At the r²SCAN+rVV10 level, Hf0.89Al0.11O1.945 glass (remark: a learned potential made the glass) shows a dielectric constant (electronic part) of 4.18 and a total static dielectric constant of 17.9. At the r²SCAN+U level, TaVO4 (tantalum vanadium oxide) [P21/c, #14] shows an energy above hull (E_hull) of 8 meV per atom, a calculated density of 7.35 g cm⁻³ and a formation energy with SOC of -2.949 eV atom⁻¹.